First-principles data

r²SCAN+rVV10 with HSE06 band edges predicts that Cmcm NiB(010) on P42/mnm MnO2(100) (remark: this method failed a lab check: a barrier's change between two metals on one substrate) has a Φ$_{Bn}$ of 0.458 eV and a Φ$_{Bp}$ of 1.32 eV.

hybrid DFT (HSE06) gives PbSb$_{2}$O$_{6}$ (space group #12) (on the lattice of PbV2O6) a lowest optical phonon frequency at Γ (imaginary shown as negative) of 51.06 cm-1.

DFT (r2SCAN) predicts that V$_{5}$Cr$_{4}$Ni intermetallic (space group #123) has a CIE L* of 79, a redness (a*) of -2, a CIE b* of -4 and a chroma in the CIE L*a*b* colour space of 4.

r²SCAN+rVV10 shifted to the HSE06 gap gives thallium neptunium tin sulfide (Tl$_{2}$NpSnS$_{4}$) (space group #10) a calculated blueshift of the absorption onset from the bandgap of 0.49 eV, an E$_{onset}$ (direct absorption, α = 10/μm) of 2.61 eV, an α$_{dir}$(589 nm) of 4.5 per μm and a theoretical maximum power conversion efficiency of a 0.5 μm thick solar cell from direct absorption of 17.5 %.

r²SCAN with spin–orbit coupling gives electron transport in Pb$_{3}$GeO$_{5}$ (space group #4) a Seebeck coefficient α for a doping density of 1e+18/cm³ at 900 K of -640 μV K⁻¹, a Seebeck coefficient α for a doping density of 1e+19/cm³ at 900 K of -442 μV K⁻¹, a Seebeck coefficient α for a doping density of 1e+20/cm³ at 900 K of -251 μV K⁻¹ and a Seebeck coefficient α for a doping density of 1e+21/cm³ at 900 K of -98 μV K⁻¹.

strained cells' levels (r²SCAN, without spin-orbit coupling) gives PoSe$_{2}$ (space group #12) a valence-band deformation potential of 2.9 eV.

DFT (r2SCAN) predicts that ordered InP$_{0.4}$As$_{0.6}$ (space group #119) has a hole effective mass m$_{h}$* harmonically averaged over directions of 0.084 m_0, a G$_{H}$ of 31.13 GPa, a VRH-averaged elastic modulus E of 79.98 GPa, a C$_{11}$ of 110.5 GPa and a C$_{12}$ of 27.03 GPa.

r²SCAN+rVV10 with HSE06 band edges predicts that H in an interstitial position ($\mathrm{H_{i}}$) in silver cadmium indium sulfide (AgCd$_{2}$InS$_{4}$) (space group #121) (in the growth that favours it most) (remark: further charges may be stable) has a ΔE$_{f}$(q = +1) with the Fermi energy at the VBM of 0.19 eV and a ΔE$_{f}$(q = -1) with the Fermi energy at the VBM of 3.60 eV.

r²SCAN+U and HSE06 predicts that tavorite-type LiV(PO$_{4}$)F has a static dielectric constant ε$_{0}$ of 8.4.

HISS predicts that Mo$_{2}$RhAl intermetallic (space group #47) has a calculated electronic band gap of 0.00 eV.

DFT (r2SCAN) gives HfZrMoAu (space group P4mm) an absolute value of eQV_zz/h at the zirconium nucleus of 14.2 MHz, a position of the highest-frequency peak in the zirconium NQR spectrum of 4.26 MHz, a Mo-site V$_{zz}$ of 10.7 ×10²¹ V/m², an EFG asymmetry parameter η at the Mo site of 0.00, an absolute value of eQV_zz/h at the molybdenum nucleus of 5.70 MHz and a position of the highest-frequency peak in the molybdenum NQR spectrum of 1.71 MHz.

hybrid DFT (HSE06) gives Li on Sr's site in Sr2GaNbO6 (space group I4/m) a charge-state transition level (-1/+1) referenced to the VBM of 0.63 eV and a charge-state transition level (-1/+1) under the CBM of 4.33 eV.

DFT (r2SCAN) predicts that potassium sodium aluminum fluoride (K$_{2}$NaAlF$_{6}$) (space group #225) has a highest lattice vibrational frequency of 666 cm-1, a highest LO phonon frequency at Γ of 666 cm-1, a mean vibrational frequency of 271 cm-1, a Debye temperature from the mean lattice vibrational frequency of 519 K, a width of the largest phonon bandgap of 91 cm-1 and an E$_{ZPE}$ of 50.4 meV/atom.

DFT (r2SCAN) gives La2Zn3 (space group Cmcm) a bulk modulus K of 44 GPa.

r²SCAN+U and HSE06 predicts that perovskite Mn$_{2}$FeSbO$_{6}$ has an ε$_{∞}$ of 4.76, a refr. index of 2.18, a linear birefringence of 0.044, a reflectance in the transparent region below the gap of 0.138, a high-frequency polarizability α$_{∞}$ of 14.4 Å³ per formula unit and a frequency of the highest polar LO mode of 734 cm-1.

DFT (r2SCAN) predicts that NiLi7 (space group Fm-3m) has an E$_{form}$ of 0.12 eV atom⁻¹.